First-principles data

compound, symmetry, theory, remark, total moment μ_tot [μB per formula unit]
In3O2(OH)4F, #4, HSE06+D3, -, 0.00
BaB6O10, #198, r2SCAN, -, 0.00
MnPS3, #12, LDA, -, 0.00
TiV3O8, #71, r2SCAN-L, another spin order may be lower, 3.0